Calculated properties

compound & symmetry & theory & result \\
\hline
Rb$_2$OsF$_6$ & I4/mmm & r2SCAN shifted to the HSE06 gap & n$_o$(589 nm) 1.53; n (E ∥ c, λ = 589 nm) 1.54 \\
Tl$_2$ZrW$_3$O$_{12}$ & C2 & r2SCAN shifted to the HSE06 gap & refractive index along the b axis at 589 nm 2.14; refractive index at 589 nm for light polarized at 61° to a 2.18; n(589 nm) at 26° from c 2.24 \\
Tl$_2$O (thallium(I) oxide) & R$\bar{3}$m & r2SCAN+rVV10 shifted to the HSE06 gap & n$_o$(589 nm) 2.89; n (E ∥ c, λ = 589 nm) 2.95 \\
BiC3N3H6S6 & P-1 & r2SCAN+rVV10 shifted to the HSE06 gap & refractive index at 589 nm for light polarized at 50° to a 2.23; refractive index at 589 nm for light polarized at 37° to b 2.47; refractive index at 589 nm for light polarized at 40° to a 2.60 \\
YbBiGeO$_5$ & Pbca & r2SCAN shifted to the HSE06 gap & index of refraction for a-polarized light (589 nm) 1.92; refractive index along the b axis at 589 nm 1.91; n (E ∥ c, λ = 589 nm) 1.91 \\
C$_{15}$H$_{12}$ClNO$_5$ & P$\bar{1}$ & r2SCAN+rVV10 shifted to the HSE06 gap & n(589 nm) at 40° from c 1.52; refractive index at 589 nm for light polarized at 35° to a 1.99; n(589 nm) at 50° from c 2.05 \\
CsLuFeO$_3$ & Cmcm & r2SCAN+U shifted to the HSE06 gap & index of refraction for a-polarized light (589 nm) 2.05; refractive index along the b axis at 589 nm 1.87; n (E ∥ c, λ = 589 nm) 2.04 \\
K3PbIrO6 & R-3c & r2SCAN shifted to the HSE06 gap & n$_o$(589 nm) 2.39; n (E ∥ c, λ = 589 nm) 7.06 \\
TaH$_6$C$_2$O$_2$Br$_3$ & P$\bar{1}$ & r2SCAN+rVV10 shifted to the HSE06 gap & n(589 nm) at 35° from c 1.87; refractive index at 589 nm for light polarized at 27° to a 1.98; refractive index at 589 nm for light polarized at 29° to b 2.15 \\
TiBr2F & Immm & r2SCAN+U+rVV10 shifted to the HSE06 gap & index of refraction for a-polarized light (589 nm) 2.19; refractive index along the b axis at 589 nm 1.81; n (E ∥ c, λ = 589 nm) 2.09 \\
C$_{12}$H$_{15}$NO$_8$S & P2$_1$ & r2SCAN+rVV10 shifted to the HSE06 gap & n(589 nm) at 3° from c 1.57; refractive index along the b axis at 589 nm 1.58; RI at 589 nm (almost normal to the bc plane) 1.64 \\
SrAgScTe$_3$ & Cmcm & r2SCAN+rVV10 shifted to the HSE06 gap & index of refraction for a-polarized light (589 nm) 3.64; refractive index along the b axis at 589 nm 3.48; n (E ∥ c, λ = 589 nm) 4.13 \\
Rb$_2$HPO$_4$·2H$_2$O & P2$_1$/c & r2SCAN shifted to the HSE06 gap & n(589 nm) at 14° from c 1.51; refractive index along the b axis at 589 nm 1.52; refractive index at 589 nm for light polarized at 43° to a 1.53 \\
SrLa$_2$Te$_4$ & Imma & r2SCAN+rVV10 shifted to the HSE06 gap & index of refraction for a-polarized light (589 nm) 3.05; refractive index along the b axis at 589 nm 3.01; n (E ∥ c, λ = 589 nm) 3.24 \\
Ag$_2$HgICl$_3$ & Cm & r2SCAN+rVV10 shifted to the HSE06 gap & refractive index along the b axis at 589 nm 2.16; n(589 nm) at 46° from c 2.21; refractive index at 589 nm for light polarized at 24° to a 2.50 \\
InCr5S8 & C2/m & r2SCAN shifted to the HSE06 gap & refractive index at 589 nm for light polarized at 21° to a 3.40; n(589 nm) at 35° from c 3.56; refractive index along the b axis at 589 nm 3.66 \\
RbMgBi & P4/nmm & r2SCAN shifted to the HSE06 gap + spin-orbit coupling & n$_o$(589 nm) 3.52; n (E ∥ c, λ = 589 nm) 3.38 \\
YAgS$_2$ & I4$_1$md & r2SCAN shifted to the HSE06 gap & n$_o$(589 nm) 2.76; n (E ∥ c, λ = 589 nm) 2.64 \\
CdPtF$_6$ & R$\bar{3}$ & r2SCAN shifted to the HSE06 gap & n$_o$(589 nm) 1.70; n (E ∥ c, λ = 589 nm) 1.72 \\
C$_2$H$_{12}$FFeN$_6$O$_8$S$_2$ & C2/c & r2SCAN+rVV10 shifted to the HSE06 gap & n(589 nm) at 22° from c 1.58; refractive index along the b axis at 589 nm 1.69; refractive index at 589 nm for light polarized at 30° to a 1.72 \\
SbH (antimony monohydride) & C2/m & r2SCAN+rVV10 shifted to the HSE06 gap & refractive index along c* at a wavelength of 589 nm 2.43; refractive index along the b axis at 589 nm 3.75; index of refraction for a-polarized light (589 nm) 3.79 \\
AgCr$_5$S$_8$ & P2$_1$/m & r2SCAN shifted to the HSE06 gap & n(589 nm) at 20° from c 3.73; refractive index along the b axis at 589 nm 3.92; refractive index at 589 nm for light polarized at 27° to a 4.04 \\
CsTl2ClF2 & P21/m & r2SCAN+rVV10 shifted to the HSE06 gap & n(589 nm) at 3° from c 1.90; refractive index along the b axis at 589 nm 1.95; RI at 589 nm (almost normal to the bc plane) 2.00 \\
RbBeP & Pnma & r2SCAN+rVV10 shifted to the HSE06 gap & index of refraction for a-polarized light (589 nm) 2.30; refractive index along the b axis at 589 nm 2.78; n (E ∥ c, λ = 589 nm) 2.48 \\